| formula | method | vibrational free energy at 50 K [meV/atom] | vibrational free energy at 100 K [meV/atom] | vibrational free energy at 200 K [meV/atom] | vibrational free energy at 298 K [meV/atom] | vibrational free energy at 600 K [meV/atom] | vibrational free energy at 1000 K [meV/atom] |
|---|---|---|---|---|---|---|---|
| PrLuO3 perovskite | r2SCAN | 53 | 50 | 37 | 16 | -88 | -283 |